Simulation summary

Sc2SeS2 in Pm / r2SCAN / cell volume (10 atoms) 229.9 Å³
strontium nickel hydride SrNiH3 in Pm-3m / r2SCAN / unit-cell volume (5 atoms) 48.85 Å³
copper chromium aluminum sulfide CuCr4AlS8 in F-43m / SevenNet-l3i5 (machine-learned potential) / volume of the unit cell (Z = 4) 990.9 Å³ / volume per atom 17.69 Å³
B6P in R-3m / PBE / unit cell volume (hexagonal axes) 368.6 Å³ / number of atoms in the cell 42
Rb2NaH6B in P3m1 / r²SCAN+rVV10 / volume of the conventional unit cell 164.0 Å³ / number of atoms in the cell 10 / volume per atom 16.40 Å³
Y4As2Se3 in P-6m2 / PBEsol / cell volume (9 atoms) 239.9 Å³
Al2CsS3Br in C2 / r²SCAN+rVV10 / volume of the unit cell 437.6 Å³ / number of formula units Z 2 / volume per atom 31.26 Å³
MoRuCuAl6 in I4mm / PET-OMat-S (machine-learned potential) / cell volume V 310.2 Å³ / number of formula units Z 2
GeSbSe4 in P-1 / r²SCAN+rVV10 / unit cell volume 2038 Å³ / number of atoms in the cell 72
potassium tantalum bromide K2TaBr6 in I4/mmm / r²SCAN+rVV10 / cell volume V (18 atoms) 561.1 Å³
strontium osmium hydride Sr2OsH6 in Fm-3m / PBEsol / unit cell volume (Z = 4) 429.2 Å³
ZnBa2TeO6 in R-3m / r2SCAN / unit cell volume (hexagonal axes) 846.6 Å³ / number of formula units Z 6 / volume per atom 14.11 Å³
calcium magnesium nitride CaMgN12 in F222 / PET-OMAD-S (machine-learned potential) / cell volume (Z = 4) 666.5 Å³ / volume per atom 11.90 Å³
VPb2 intermetallic in P6222 / PBEsol (remark: not the ground state) / unit cell volume 198.7 Å³ / number of atoms in the cell 9
Li2AuSn intermetallic in F-43m / PBEsol / cell volume (16 atoms) 268.5 Å³
3R-In2ZnS4 / r²SCAN+rVV10 / unit cell volume (hexagonal axes) 476.9 Å³ / number of formula units Z 3
LiPO3 in Cc / r2SCAN / volume of the conventional unit cell (20 atoms) 275.4 Å³
3R-ZrCl2 / HSE06 / cell volume (hexagonal axes, Z = 3) 222.5 Å³ / volume per atom 24.72 Å³
Ag16Ga8Al8OSe31 in P1 / r2SCAN / unit cell volume (Z = 1) 1554 Å³
Zr7Ni6 intermetallic in R-3m / optPBE-vdW / unit-cell volume (hexagonal axes, 39 atoms) 655.0 Å³
strontium tungsten molybdenum oxide Sr24W7MoO48 in P-1 / r²SCANh / unit cell volume 1135 Å³ / number of atoms in the cell 80
Fe2PdPt intermetallic in I-4m2 / PBEsol / unit-cell volume (8 atoms) 106.7 Å³
WSO6 in P6/mmm / PET-OMat-S (machine-learned potential) / unit-cell volume 316.8 Å³ / number of atoms in the cell 24 / volume per atom 13.20 Å³
beryllium boride BeB2 in R3m / PBE / cell volume (hexagonal axes) 68.22 Å³ / number of formula units Z 3
K4Si2As3P in Cm / vdW-DF3-opt1 / volume of the unit cell 560.4 Å³ / number of atoms in the cell 20
RaO in P63mc / HSE06 / unit cell volume (Z = 2) 112.8 Å³
yttrium scandium aluminum nitride Y2Sc5AlN8 in C222 / r2SCAN / unit cell volume (32 atoms) 383.9 Å³
potassium bismuth fluoride K3BiF6 in P21/c / r²SCAN+rVV10 / unit cell volume 375.6 Å³ / number of formula units Z 2
CrSi2-type TaGe2 / r²SCAN-L / volume of the unit cell (Z = 3) 145.9 Å³
bismuth niobium oxide Bi4Nb20O13 in P4/mmm / r2SCAN / volume of the conventional unit cell 559.8 Å³ / number of atoms in the cell 37
tungsten iron boride W2FeB6 in R-3m / r2SCAN / cell volume (hexagonal axes) 245.4 Å³ / number of atoms in the cell 27 / volume per atom 9.090 Å³
V5SiO8 in F-43m / r²SCAN+U / cell volume V (Z = 4) 581.8 Å³